Compound	Space group	Case	Method	Remark	Result
Ba₂ScMoO₆	No. 225	-	PBEsol+DMFT	-	linear specific heat coefficient γ 15.80 mJ/(mol K²)
CsNi₂F₆	No. 227	-	r²SCAN	-	convex hull distance ΔE_hull 0.0 meV atom⁻¹; energy of cohesion 4.10 eV atom⁻¹; DOS(EF) 0.17 per eV per atom; γ_band 3.60 mJ/(mol K²); mass per unit volume 4.68 g cm⁻³
CuMg14MnO16	Pmmm	-	r²SCAN+U	-	convex hull distance ΔE_hull 32 meV atom⁻¹; DOS(EF) 0.07 per eV per atom; γ_band 5.4 mJ/(mol K²); mass per unit volume 3.95 g cm⁻³
Zr2Ni2Cu2GaAl	P-4m2	-	r²SCAN	-	convex hull distance ΔE_hull 42 meV atom⁻¹; energy of cohesion 4.85 eV atom⁻¹; DOS(EF) 0.37 per eV per atom; γ_band 7.04 mJ/(mol K²); mass per unit volume 7.56 g cm⁻³
RuPtNi2Al2	P4mm	-	PBEsol+DMFT	-	linear specific heat coefficient γ 12.024 mJ/(mol K²)
MgV4O10	Amm2	-	r²SCAN+U	-	phonon entropy at 50 K 21 J/(mol K); phonon entropy at 100 K 69 J/(mol K); phonon entropy at 200 K 176 J/(mol K); phonon entropy at 298 K 272 J/(mol K); phonon entropy at 600 K 486 J/(mol K); phonon entropy at 1000 K 664 J/(mol K)
TbNi9In2	P4/mbm	-	r²SCAN	-	convex hull distance ΔE_hull 6 meV atom⁻¹; DOS(EF) 0.77 per eV per atom; γ_band 21.7 mJ/(mol K²); mass per unit volume 9.48 g cm⁻³; μ_net without 4f moments 0.00 μB per formula unit
Ta₂NbV	No. 123	-	r²SCAN	-	convex hull distance ΔE_hull 63 meV atom⁻¹; energy of cohesion 6.75 eV atom⁻¹; DOS(EF) 1.23 per eV per atom; γ_band 11.56 mJ/(mol K²); mass per unit volume 12.27 g cm⁻³; ΔEf with SOC 0.002 eV atom⁻¹
Sc₂IrCo(110) surface	No. 225	4.4 Å film	PBEsol+DMFT	-	linear specific heat coefficient γ 6.972 mJ/(mol K²)
InVO(PO₄)	No. 2	-	r²SCAN+U	-	molar heat capacity at constant volume at 50 K 18.4 J/(mol K); molar heat capacity at constant volume at 100 K 52.8 J/(mol K); molar heat capacity at constant volume at 200 K 105.6 J/(mol K); molar heat capacity at constant volume at 298 K 136.8 J/(mol K); molar heat capacity at constant volume at 600 K 176.8 J/(mol K); molar heat capacity at constant volume at 1000 K 190.4 J/(mol K)
α-Bi(SeO₃)Cl	-	-	r²SCAN	-	molar heat capacity at constant volume at 50 K 39.6 J/(mol K); molar heat capacity at constant volume at 100 K 73.2 J/(mol K); molar heat capacity at constant volume at 200 K 106.2 J/(mol K); molar heat capacity at constant volume at 298 K 123.0 J/(mol K); molar heat capacity at constant volume at 600 K 141.0 J/(mol K); molar heat capacity at constant volume at 1000 K 146.4 J/(mol K)
amorphous As17Ag10S73	-	-	r²SCAN+rVV10	a learned potential made the glass	phonon entropy at 300 K 4.17 k_B per atom; energy of zero-point motion 37.8 meV atom⁻¹
Y₂ZrNbN₄	No. 10	-	r²SCAN	-	convex hull distance ΔE_hull 59 meV atom⁻¹; energy of cohesion 6.70 eV atom⁻¹; DOS(EF) 0.33 per eV per atom; γ_band 6.32 mJ/(mol K²); mass per unit volume 6.83 g cm⁻³
C14 Laves phase KAu₂	No. 194	-	r²SCAN	-	convex hull distance ΔE_hull 0.0 meV atom⁻¹; energy of cohesion 2.90 eV atom⁻¹; DOS(EF) 0.22 per eV per atom; γ_band 1.56 mJ/(mol K²); mass per unit volume 10.53 g cm⁻³; ΔEf with SOC -0.321 eV atom⁻¹
C12H8MnN2O4	C2/c	-	r²SCAN+rVV10	-	phonon entropy at 50 K 32 J/(mol K); phonon entropy at 100 K 94 J/(mol K); phonon entropy at 200 K 205 J/(mol K); phonon entropy at 298 K 300 J/(mol K); phonon entropy at 600 K 548 J/(mol K); phonon entropy at 1000 K 802 J/(mol K)
CsCl-type ScRh	-	-	GGA-PBEsol	-	isotropically averaged linear thermal expansion coefficient (TEC) at 300 K 8.712 10⁻⁶/K; average Grüneisen parameter at 300 K 1.691; heat capacity Cp at 300 K 47.26 J/(mol K); absolute entropy at 298.15 K 62.08 J/(mol K)
Zr2GaSn	P21/m	-	r²SCAN	-	convex hull distance ΔE_hull 57 meV atom⁻¹; energy of cohesion 5.02 eV atom⁻¹; DOS(EF) 0.42 per eV per atom; γ_band 3.96 mJ/(mol K²); mass per unit volume 7.30 g cm⁻³; ΔEf with SOC -0.650 eV atom⁻¹
NiB₄	No. 166	+2% biaxial strain in the (0001) plane	PBEsol+DMFT	-	linear specific heat coefficient γ 2.055 mJ/(mol K²)
Ba₂SrIr	No. 71	-	PBEsol+DMFT at 600 K with a fixed double counting	-	DMFT magnetic-ion character of the band-edge states (lesser of the two edge values, 0 if there is no gap or a broad band defines it) 0.00 %; electronic heat capacity coefficient by DMFT 7.2 mJ/(mol K²)
Ru5Pt7	Cm	-	r²SCAN	-	convex hull distance ΔE_hull 13 meV atom⁻¹; energy of cohesion 5.96 eV atom⁻¹; DOS(EF) 0.88 per eV per atom; γ_band 25.0 mJ/(mol K²); mass per unit volume 17.82 g cm⁻³; ΔEf with SOC -0.012 eV atom⁻¹
TaPd₅Zn₄	No. 123	-	r²SCAN	-	convex hull distance ΔE_hull 18 meV atom⁻¹; energy of cohesion 3.97 eV atom⁻¹; DOS(EF) 0.34 per eV per atom; γ_band 8.0 mJ/(mol K²); mass per unit volume 11.28 g cm⁻³; ΔEf with SOC -0.531 eV atom⁻¹
Sc₂RhGe	No. 11	-	r²SCAN	-	convex hull distance ΔE_hull 81 meV atom⁻¹; energy of cohesion 5.27 eV atom⁻¹; DOS(EF) 0.39 per eV per atom; γ_band 3.68 mJ/(mol K²); mass per unit volume 6.05 g cm⁻³
SrNiSn₂	No. 63	-	r²SCAN	-	convex hull distance ΔE_hull 0.0 meV atom⁻¹; energy of cohesion 3.76 eV atom⁻¹; DOS(EF) 0.49 per eV per atom; γ_band 4.60 mJ/(mol K²); mass per unit volume 6.54 g cm⁻³; ΔEf with SOC -0.519 eV atom⁻¹
Ca3AgIn3Si2	P-62m	-	r²SCAN	-	convex hull distance ΔE_hull 50 meV atom⁻¹; energy of cohesion 3.34 eV atom⁻¹; DOS(EF) 0.18 per eV per atom; γ_band 3.87 mJ/(mol K²); mass per unit volume 4.98 g cm⁻³